First-principles data

| formula | symmetry | theory | result |
|---|---|---|---|
| TaWNb8 | P-1 | BEEF-vdW | unit cell volume (10 atoms) 179.7 Å³ |
| InAl2Sb2As | Imm2 | PET-OMat-S (machine-learned potential) | cell volume 357.5 Å³; number of formula units Z 2; volume per atom 29.80 Å³ |
| Al5Si | P-62m | PBEsol | conventional cell volume (Z = 1) 95.15 Å³; volume per atom 15.86 Å³ |
| HfZrN | Cmmm | SevenNet-0 (machine-learned potential) | conventional cell volume (Z = 4) 192.1 Å³; volume per atom 16.01 Å³ |
| Fe3PtNi2 | Cmmm | EAM (force field) | cell volume 138.5 Å³; number of atoms in the cell 12; volume per atom 11.54 Å³ |
| CaLaO2(NO2) | Cm | HSE06 | volume of the conventional unit cell 214.9 Å³; number of formula units Z 2 |
| Na2Ta3O6 | P-62m | r2SCAN+rVV10 | cell volume V 130.1 Å³; number of atoms in the cell 11 |
| IrSi2 | Fm-3m | PET-OMat-S (machine-learned potential) | volume of the unit cell 187.7 Å³; number of formula units Z 4 |